Simulation summary

Task: estimate the HSE06 result for cesium hexachloroselenate (No. 225).
Answer: computed smallest direct gap 3.585 eV